First-principles data

Calculations on BaNiAs in Cmce, #64 with r2SCAN meta-GGA yield a unit cell volume of 584.4 Å³ and a number of formula units Z of 8.
With PET-OMat-S (machine-learned potential), we obtain for Ta2Nb3CN4 in Amm2, #38 a unit cell volume of 223.3 Å³, a number of atoms in the cell of 20 and a volume per atom of 11.16 Å³.
Calculations on CaZnGa in Pnma with r2SCAN meta-GGA yield a unit cell volume of 248.2 Å³, a number of atoms in the cell of 12 and a volume per atom of 20.68 Å³.
With r2SCAN meta-GGA, we obtain for Ti2PdZn in I4/mmm, #139 a unit cell volume (8 atoms) of 121.8 Å³.
With DFT (PBEsol), we obtain for cubic zinc monosulfide a unit cell volume (8 atoms) of 153.2 Å³.
With r2SCAN meta-GGA, we obtain for RbPuO3 in I4/mcm a unit cell volume (20 atoms) of 325.6 Å³.
Calculations on hexagonal-diamond Ge in P63/mmc with rSCAN yield a unit cell volume of 91.90 Å³ and a number of atoms in the cell of 4.
Calculations on CsScCdF6 in P312, #149 with optB88-vdW yield a unit cell volume of 173.5 Å³ and a number of formula units Z of 1.